{"formula": "Hf₂NiSi", "sg": "P2₁/m, monoclinic", "xc": "r²SCAN", "Im ε_inter at ħω = 0.5 eV": 84, "Im ε_inter at ħω = 0.75 eV": 55, "Im ε_inter at ħω = 1 eV": 30, "Im ε_inter at ħω = 1.25 eV": 20, "Im ε_inter at ħω = 1.5 eV": 19, "Im ε_inter at ħω = 2 eV": 13}